Calculated properties

Fe2Ir4GaAl (space group P4/mmm) by DFT-LDA -> bulk modulus 271 GPa
Ga2AlN3 (space group Imm2, No. 44), V(Al) by r2SCAN with HSE06 band edges -> unpaired electrons (charge +3) 0.00, unpaired electrons (charge +1) 0.00, unpaired electrons (charge 0) 3, unpaired electrons (charge -1) 2, unpaired electrons (charge -2) 1, unpaired electrons (charge -3) 0.00